Calculated properties

## RaTl2Po2 (space group No. 166)
r2SCAN+rVV10 results
hole mass (in the ab plane): 0.33 m_e
hole mass (along c): 0.99 m_e

## Pd4AuSnAs2 (space group Immm)
DFT (LDA) results
calculated band gap: 0.0 eV

## KSi2P3 (space group No. 15), V_P center, site 8f at 0.15 0.32 0.82
r2SCAN with HSE06 band edges results
unpaired electrons (charge +1): 0.00
unpaired electrons (charge 0): 1
unpaired electrons (charge -1): 0.00

## MgPtTeO6 (space group No. 102), at 300 K
DFT (r2SCAN) results
lattice thermal conductivity within one 100 nm grain (a): 12 W/(m K)
lattice thermal conductivity within one 100 nm grain (b): 12 W/(m K)
lattice thermal conductivity within one 100 nm grain (c): 14 W/(m K)

## CaAl4O7 (calcium dialuminate) (space group No. 15), n-type carriers
r2SCAN + SOC results
Seebeck coefficient at 300 K (doping 1e+18 per cm³): -393 μV/K
Seebeck coefficient at 300 K (doping 1e+19 per cm³): -203 μV/K
Seebeck coefficient at 300 K (doping 1e+20 per cm³): -63 μV/K

## Co2Si (dicobalt silicide) (space group No. 62), S at infinite dilution
DFT (r2SCAN) results
remark: it replaces Si; with a chemical potential of -0.96 eV for the replaced atom
heat of solution from its element: 0.29 eV

## Nd3Ni6Si2 (neodymium nickel silicide) (space group No. 229)
DFT (r2SCAN) results
interband ε2 (3 eV): 13
interband ε2 (5 eV): 6.6

## La2GeWO8 (space group I-4)
DFT (r2SCAN) results
electronic permittivity: 4.14
ionic permittivity: 12.6
refractive index: 2.04
birefringence: 0.034
reflectance below the gap: 0.116
electronic polarisability: 20.0 Å³ per formula unit